At the r²SCAN + SOC level, LiScSeTe (No. 156) shows a SOC-induced valence-band spin splitting of 0.00 meV and a conduction-band spin splitting of 0.00 meV.
At the r2SCAN level, AuPd₂Ti (No. 123) shows an average interband ε₂ between 800 and 2500 nm of 21.
According to r2SCAN, Ti3MoPt (Cmcm) has a L* value of 83, an a* value of -1, a CIELAB b* (+ yellow, − blue) of 2 and a chroma in the CIE L*a*b* colour space of 2.
According to r²SCAN+rVV10, Fe3Ni3Sb4 (P4/mmm) has a calculated density of 8.25 g/cm^3, an energy relative to competing phases of 299 meV/atom, a cohesive energy of 3.94 eV per atom and a DOS(E_F) of 0.46 per eV per atom.
At the PBE0 level, CrGa₁₅O₄₈Si₁₆ (No. 8) (remark: the magnetic order is undecided) shows a maximum atomic magnetic moment μ_max of 2.52 μ_B and a saturation magnetisation μ_0M_s of 0.04 T.
According to r²SCAN and HSE06, AgF₄Na₂ (No. 14) has an ε_inf of 2.27, a lattice contribution to the permittivity ε_latt of 3.16, a refractive index n of 1.51, a double refraction of 0.126, a normal-incidence reflectivity from ε_∞ of 0.041 and an electronic dipole polarizability of 6.74 Å³ per formula unit.
At the r2SCAN level, Al₄O₇Sn (No. 31) shows an E_form of -2.88 eV per atom.
At the r2SCAN level, Ag₅Au₅Pt₂ (No. 12) shows an average net Bader charge per Pt atom of -0.30 e, an average net Bader charge per Ag atom of 0.25 e and an average net Bader charge per Au atom of -0.13 e.